{"formula": "MoGa6Al7Sb6As7F", "sg": "R3, No. 146", "xc": "r2SCAN+rVV10", "net magnetic moment [μB/formula unit]": 0.00}
{"formula": "CaSc2ThO6", "sg": "P21/m, No. 11", "xc": "r2SCAN", "net magnetic moment [μB/formula unit]": 0.00}
{"formula": "Hg2CdZnTe4", "sg": "I-42m, No. 121", "xc": "r2SCAN+rVV10", "net magnetic moment [μB/formula unit]": 0.00}
{"formula": "MnCoNi2", "sg": "Pmmm", "xc": "LDA", "remark": "not the ground state", "net magnetic moment [μB/formula unit]": 3.57}
{"formula": "PbHfSe3", "sg": "Cmcm, No. 63", "xc": "r2SCAN", "net magnetic moment [μB/formula unit]": 0.00}
{"formula": "PrAu2In", "sg": "Fm-3m", "xc": "r2SCAN", "remark": "4f moments left out", "net magnetic moment [μB/formula unit]": 0.00}
{"formula": "Y2C electride", "sg": "R-3m, No. 166", "xc": "r2SCAN+rVV10", "net magnetic moment [μB/formula unit]": 0.29}
{"formula": "Mn3AsO7", "sg": "R3m, No. 160", "xc": "PBE+U", "remark": "another spin order may be lower", "net magnetic moment [μB/formula unit]": 12.00}
{"formula": "Pd2CuSn", "sg": "I4/mmm, No. 139", "xc": "r2SCAN", "net magnetic moment [μB/formula unit]": 0.00}
{"formula": "Zr9O2N4", "sg": "P-3c1, No. 165", "xc": "PBEsol", "net magnetic moment [μB/formula unit]": 0.00}
{"formula": "ZrVN2", "sg": "P4/mmm, No. 123", "xc": "WC", "remark": "doubtful; another spin order may be lower", "net magnetic moment [μB/formula unit]": 0.91}
{"formula": "Zr5N6", "sg": "C2/m, No. 12", "xc": "r2SCAN+rVV10", "net magnetic moment [μB/formula unit]": 0.00}
{"formula": "CsBrCl2", "sg": "R-3m, No. 166", "xc": "PBE", "net magnetic moment [μB/formula unit]": 0.00}
{"formula": "BaSr3Te2Se2", "sg": "P4/nmm, No. 129", "xc": "HSEsol", "net magnetic moment [μB/formula unit]": 0.00}
{"formula": "CaZnOTe", "sg": "P63mc", "xc": "HSE06", "net magnetic moment [μB/formula unit]": 0.00}
{"formula": "Ni2GeAs", "sg": "P-6m2", "xc": "r2SCAN", "net magnetic moment [μB/formula unit]": 0.00}
{"formula": "HfTa2V6", "sg": "Imma", "xc": "PBE", "net magnetic moment [μB/formula unit]": 0.00}
{"formula": "Sr2Sn2VO6", "sg": "Cmce", "xc": "PBE+U", "net magnetic moment [μB/formula unit]": 0.00}
{"formula": "B2 NiMn", "xc": "revPBE", "net magnetic moment [μB/formula unit]": 4.33}
{"formula": "LaTiO2N", "sg": "I212121", "xc": "r2SCAN", "net magnetic moment [μB/formula unit]": 0.00}
{"formula": "RbCu2PaS4", "sg": "C2/m, No. 12", "xc": "HSE06", "net magnetic moment [μB/formula unit]": 0.00}
{"formula": "Mn4C", "sg": "Pm-3m, No. 221", "xc": "HSE06", "net magnetic moment [μB/formula unit]": 16.39}
{"formula": "ReIrGa2Al2", "sg": "F222, No. 22", "xc": "r2SCAN", "net magnetic moment [μB/formula unit]": 0.00}
{"formula": "PuGa2", "sg": "P6/mmm, No. 191", "xc": "r2SCAN", "net magnetic moment [μB/formula unit]": 5.50}
{"formula": "Ba2SrV2O8", "sg": "R3m, No. 160", "xc": "r2SCAN", "net magnetic moment [μB/formula unit]": 0.00}
{"formula": "Ru4Zn2Si3", "sg": "I4/mmm, No. 139", "xc": "r2SCAN", "net magnetic moment [μB/formula unit]": 0.00}
{"formula": "VMnFeAl", "sg": "F-43m, No. 216", "xc": "vdW-DF2", "remark": "doubtful", "net magnetic moment [μB/formula unit]": 0.99}
{"formula": "PuIn2", "sg": "P6/mmm, No. 191", "xc": "rev-vdW-DF2", "remark": "not the ground state", "net magnetic moment [μB/formula unit]": 5.66}
{"formula": "NiPd2", "sg": "I4/mmm", "xc": "r2SCAN", "net magnetic moment [μB/formula unit]": 1.61}
{"formula": "Co3PtAl2", "sg": "Cm, No. 8", "xc": "HISS", "remark": "another spin order may be lower", "net magnetic moment [μB/formula unit]": 5.66}
{"formula": "Mg3PdAl4(HPO4)4(PO4)4·8H2O", "sg": "P1", "xc": "r2SCAN", "remark": "the magnetic order is undecided", "net magnetic moment [μB/formula unit]": 2.00}
{"formula": "TlCaI3", "sg": "R-3, No. 148", "xc": "HSEsol", "net magnetic moment [μB/formula unit]": 0.00}